DFT (PBEsol) predicts that CrPd in P4/mmm, tetragonal has a volume of the conventional unit cell of 26.82 Å³, a number of atoms in the cell of 2 and a volume per atom of 13.41 Å³. r2SCAN meta-GGA predicts that BaSrCa2Zn4Sn4 in C2/m has a unit cell volume (24 atoms) of 655.6 Å³ and a volume per atom of 27.32 Å³. r2SCAN+U+rVV10 predicts that Cr2TaO6 in C2/m, monoclinic has a unit-cell volume of 371.9 Å³, a number of formula units Z of 4 and a volume per atom of 10.33 Å³. r2SCAN+rVV10 predicts that KBaBi in P63/mmc has a unit cell volume of 239.9 Å³ and a number of atoms in the cell of 6. PET-OMat-S (machine-learned potential) predicts that Nd2Co2Al in Immm (remark: doubtful: it relaxed to a cell whose proportions differ from the given one's by over 8%) has a conventional cell volume of 199.7 Å³ and a number of atoms in the cell of 10. HSE06 hybrid DFT predicts that ScHgGaAl in Pmmm has a volume of the conventional unit cell (Z = 1) of 74.04 Å³. DFT (PBE) predicts that LiC in Immm has a conventional cell volume of 96.12 Å³, a number of formula units Z of 4 and a volume per atom of 12.02 Å³. SCAN+rVV10 predicts that Zr6FeSe2 in P-62m, hexagonal has a cell volume (Z = 1) of 172.1 Å³. GFN1-xTB (tight binding) predicts that SiGe3 in Cm, monoclinic has a unit cell volume (24 atoms) of 568.3 Å³. PET-OMat-S+D3(BJ) (machine-learned potential) predicts that BaSrHf2O6 in P4/mmm, tetragonal has a unit cell volume of 142.7 Å³ and a number of atoms in the cell of 10. r2SCANh gives Mg4Ga8TiSn3N16 in I-4m2 a volume of the unit cell (64 atoms) of 787.2 Å³. r2SCAN meta-GGA predicts that Ta3Rh5 in Cmmm has a unit cell volume of 243.2 Å³ and a number of atoms in the cell of 16. r2SCAN meta-GGA predicts that Mn2Fe2PtNi3 in I4mm (remark: doubtful: it relaxed to a cell whose proportions differ from the given one's by over 8%) has a unit cell volume (16 atoms) of 199.4 Å³. r2SCAN+rVV10 predicts that K4BiBr in I4_1/amd, tetragonal has a volume of the conventional unit cell of 1083 Å³, a number of formula units Z of 4 and a volume per atom of 45.14 Å³. r2SCAN+rVV10 gives Ba2NiZn in Amm2, orthorhombic a cell volume V of 260.7 Å³ and a number of formula units Z of 2. r2SCAN meta-GGA gives La4Pd2Sn5 in C2/m a unit cell volume of 605.8 Å³ and a number of atoms in the cell of 22. r2SCAN meta-GGA predicts that Li4SiO4 in Cmcm, orthorhombic has a volume of the unit cell (36 atoms) of 321.1 Å³ and a volume per atom of 8.920 Å³. MACE-MPA-0 (machine-learned potential) predicts that PbZrO3 in P4mm, tetragonal has a unit cell volume of 75.97 Å³, a number of formula units Z of 1 and a volume per atom of 15.19 Å³. r2SCAN+rVV10 predicts that Ba4Pt2HfTiO12 in P6_3mc, hexagonal has a cell volume V (40 atoms) of 547.2 Å³. r2SCAN+rVV10 predicts that AgAsS in Pnma, orthorhombic has a volume of the unit cell of 275.6 Å³, a number of formula units Z of 4 and a volume per atom of 22.97 Å³. PET-OMat-S (machine-learned potential) gives Pb4Ge2SeTe5 in P3m1, trigonal a conventional cell volume of 387.0 Å³, a number of formula units Z of 1 and a volume per atom of 32.25 Å³. PBE0 gives LiBO2 in Pna21 a cell volume V of 114.2 Å³ and a number of atoms in the cell of 16. r2SCAN+U gives V6O13 in Fmmm, orthorhombic a unit-cell volume (Z = 4) of 864.1 Å³. DFT (PBE) predicts that Ta2Ni6B7 in P-3 has a volume of the conventional unit cell (15 atoms) of 139.5 Å³ and a volume per atom of 9.300 Å³. DFT-LDA gives NaBeSb in P6_3/mmc, hexagonal a conventional cell volume (Z = 2) of 130.5 Å³. PBEsol+U gives Ba2TiOS3 in Immm, orthorhombic a unit cell volume (Z = 2) of 307.7 Å³. DFT (PBEsol) gives Pd2B in Pnnm a volume of the unit cell of 74.44 Å³ and a number of atoms in the cell of 6. PET-OMAD-S (machine-learned potential) gives GaSb-I a unit cell volume of 228.1 Å³ and a number of formula units Z of 4. PET-OMat-S (machine-learned potential) gives VIr3 in Pm-3m, cubic a volume of the conventional unit cell of 56.42 Å³ and a number of formula units Z of 1. DFT (PBEsol) predicts that L21 Ru2FeSi has a volume of the conventional unit cell (Z = 4) of 198.9 Å³. DFT (PBEsol) gives LaCoSb3 in C2/m a volume of the unit cell (20 atoms) of 485.5 Å³. r2SCAN+rVV10 gives ZnSb2F12 in P-1 a unit cell volume of 191.1 Å³ and a number of atoms in the cell of 15.